DFT results

BaCu₃O₄ (Cmmm) was studied in PBEsol (remark: doubtful), where its unit cell volume (Z = 2) equals 235.3 Å³.
In₅AlN₆ (R3) was studied in PBE, where its unit cell volume (hexagonal axes, Z = 3) equals 540.7 Å³.
Ca₂CrRuO₆ (P2₁/c) was studied in r²SCAN+U, where its unit cell volume equals 220.8 Å³ and its number of atoms in the cell equals 20.
LaZr₂Pb (Cmcm) was studied in GAM, where its unit cell volume equals 472.4 Å³ and its number of atoms in the cell equals 16.
Within PBE+D4, tetragonal MgH₂ is found to have a unit cell volume of 59.94 Å³, a number of atoms in the cell of 6 and a volume per atom of 9.991 Å³.
C₉H₁₂N₂O₃S (P-1) was studied in r²SCAN+rVV10, where its unit cell volume equals 509.8 Å³, its number of formula units Z equals 2 and its volume per atom equals 9.440 Å³.
Cu₃Pd₃Se₈ (R-3m) was studied in r²SCAN, where its unit cell volume (hexagonal axes, Z = 3) equals 845.0 Å³.
Within r²SCAN, MgZr₂O₅ (Cmcm) is found to have a unit cell volume of 431.4 Å³ and a number of atoms in the cell of 32.
tetragonal K₂SnBr₆ (P4/mnc) was studied in MACE-MPA-0 (machine-learned potential), where its unit cell volume (18 atoms) equals 653.6 Å³.
Within PBEsol, RhPdNi₂Si₂ (P4mm) is found to have a unit cell volume of 72.94 Å³ and a number of atoms in the cell of 6.
Within MACE-MPA-0 (machine-learned potential), Fe13Sn3 (Pm-3m) is found to have a unit cell volume of 212.3 Å³ and a number of formula units Z of 1.
ClF5 (Cmc21) was studied in rVV10, where its unit cell volume equals 336.2 Å³ and its number of atoms in the cell equals 24.
Within r²SCAN, LaCuRhGe2 (I-4m2) is found to have a unit cell volume (Z = 2) of 185.4 Å³.
L12 Pd₃Au was studied in revPBE, where its unit cell volume equals 65.29 Å³, its number of formula units Z equals 1 and its volume per atom equals 16.32 Å³.
Within LAK, Li₂HOI (Pnma) is found to have a unit cell volume (Z = 4) of 381.6 Å³.
YScGe2 (Amm2) was studied in r²SCAN+SOC, where its unit cell volume (Z = 2) equals 167.8 Å³.
Within PBE, Pr₅Co₃Al₂ (I2₁3) is found to have a unit cell volume of 932.0 Å³, a number of atoms in the cell of 40 and a volume per atom of 23.30 Å³.
Within PBEsol, PbCd₄Se₅ (I-4) is found to have a unit cell volume (20 atoms) of 600.3 Å³.
Within r²SCAN, GdRuRhGe2 (I-4m2) is found to have a unit cell volume of 177.0 Å³ and a number of atoms in the cell of 10.
ordered Zr₀.₅Ti₀.₅CuAl (I-42d) was studied in r²SCAN, where its unit cell volume (24 atoms) equals 410.9 Å³ and its volume per atom equals 17.12 Å³.
V₄CuTe₈ (F-43m) was studied in PBEsol, where its unit cell volume equals 1236 Å³, its number of atoms in the cell equals 52 and its volume per atom equals 23.78 Å³.
Within PBE, TaMoN₂ (P-6m2) is found to have a unit cell volume (8 atoms) of 83.93 Å³.
Within MACE-MPA-0 (machine-learned potential), orthorhombic tridymite (SiO₂) (C222₁) is found to have a unit cell volume (24 atoms) of 379.2 Å³.
In3O3(BO3) (P63/m) was studied in HSE06, where its unit cell volume (Z = 2) equals 256.2 Å³.
MoPt₅ (P-62m) was studied in PBEsol, where its unit cell volume equals 90.06 Å³ and its number of formula units Z equals 1.
Within r²SCAN+D4, Th₂CH₂ (P-3m1) is found to have a unit cell volume (Z = 1) of 78.90 Å³.
Within rev-vdW-DF2, Ge₂SbInTe₅ (P3m1) is found to have a unit cell volume of 266.4 Å³ and a number of formula units Z of 1.
Within r²SCAN, Nb₆CN₅ (Amm2) is found to have a unit cell volume of 277.9 Å³, a number of atoms in the cell of 24 and a volume per atom of 11.58 Å³.
HfZr (P-6m2) was studied in PBEsol, where its unit cell volume equals 44.04 Å³ and its number of formula units Z equals 1.
Within PBEsol, C40 TaSi₂ is found to have a unit cell volume (9 atoms) of 129.3 Å³.
rhombohedral LiNbO₃ (R3c) was studied in MACE-MPA-0+D3(BJ) (machine-learned potential), where its unit cell volume (hexagonal axes, Z = 6) equals 324.4 Å³ and its volume per atom equals 10.81 Å³.
NiAg₂Cu₃ (P2/m) was studied in HISS, where its unit cell volume (6 atoms) equals 81.65 Å³ and its volume per atom equals 13.61 Å³.